Simulation summary

1. CoMn<sub>3</sub>O<sub>8</sub> (No. 186): r2SCAN+U atomic volume 9.8 Å³/atom
2. BaSmFe<sub>2</sub>O<sub>5</sub> (No. 123): r2SCAN+U shifted to the HSE06 gap (remark: 4f levels left out) theoretical energy difference ΔE (absorption onset minus band gap) 0.08 eV
3. Ca<sub>2</sub>LaCu<sub>2</sub>GaO<sub>7</sub> (No. 46): r2SCAN+U V<sub>zz</sub> at the Ga nucleus -7.77 ×10²¹ V/m², EFG asymmetry (Ga) 0.43, magnitude of e²qQ/h at the Ga site 32.1 MHz, position of the highest-frequency peak in the gallium NQR spectrum 16.5 MHz
4. Ba<sub>2</sub>PoO<sub>5</sub> (No. 15): DFT (r2SCAN) theoretical smallest direct gap 1.79 eV, theoretical band gap with SOC 1.78 eV
5. Y<sub>2</sub>CuAgSn<sub>2</sub> (No. 6): DFT (r2SCAN) plasma frequency 1.43 eV, r.m.s. Fermi speed 3.72 ×10⁵ m/s, ρ<sub>0</sub> × λ 92.7 ×10⁻¹⁶ Ω m², ω<sub>p</sub>,min 1.35 eV, ħω_p (max) 1.52 eV, product of bulk resistivity and mean free path (ρ<sub>0λ</sub>) along the optimal axis 83.9 ×10⁻¹⁶ Ω m²
6. Li<sub>2</sub>BaMg<sub>2</sub>Ge<sub>2</sub> (No. 166): HSE06 + SOC intrinsic carrier concentration at 300 K 2.9e+19 cm⁻³, intrinsic carrier concentration at 600 K 5.9e+19 cm⁻³, intrinsic carrier concentration at 900 K 1e+20 cm⁻³
7. Al<sub>3</sub>Sc(111)/TaB(111) (CrB type) interface: r2SCAN+rVV10 work of separation 3.28 J/m², W<sub>ad</sub> (capped at 2γ_metal) 3.00 J/m², Young's contact angle 0 degrees, interface spacing 1.91 Å
8. Ca<sub>5</sub>Ni<sub>2</sub>Sb (No. 140), P interstitial: DFT (r2SCAN) change in total magnetization of the cell upon insertion of one P atom 0.00 μB